DFT results

barium gadolinium zinc oxide (BaGd2ZnO5) in Pnma
functional: BLYP
spin moment at the Gd site: 6.81 μ_B